According to HSE06+D3, a 2D slab of Sb$_{3}$AsSe$_{6}$ (P2$_{1}$/m, No. 11) (2 layers) has a cleavage energy of 0.37 J m⁻².
At the DFT-r2SCAN level, Y$_{3}$ZnIn$_{2}$ (P4/mmm, No. 123) shows an Y 4d projected DOS at the Fermi level (states/eV per Y atom) of 0.84, a Zn 3d projected DOS at the Fermi level (states/eV per Zn atom) of 0.015, an In 5s projected DOS at the Fermi level (states/eV per In atom) of 0.035 and an In 5p projected DOS at the Fermi level (states/eV per In atom) of 0.18.
According to r²SCAN+rVV10, NiBi2 (C2/m) has a pressure derivative of the highest mode frequency of 2.5 cm-1/GPa, a Grüneisen constant of the highest-frequency vibration of 0.60, a minimum Grüneisen coefficient of vibrational modes with wavenumbers of at least 50 cm-1 of 0.35 and a B$_{0}$ of 51 GPa.
At the DFT-PBEsol level, NiPtGe (F$\bar{4}$3m, No. 216) shows a softest optical mode frequency at q = 0 (negative if unstable) of 177.5 cm-1.